Computed values

Within r2SCAN, tetragonal CuRu2O6 (P42/mnm) is found to have a D_calc of 6.50 g cm⁻³, an energy relative to competing phases of -16 meV per atom, a cohesive energy of 4.73 eV/atom and a DOS at the Fermi level of 0.42 per eV per atom.
B2 ZrRu was studied in r2SCAN, where its D_calc equals 9.22 g cm⁻³, its energy relative to competing phases equals -218 meV per atom, its cohesive energy equals 6.70 eV/atom and its DOS at the Fermi level equals 0.23 per eV per atom.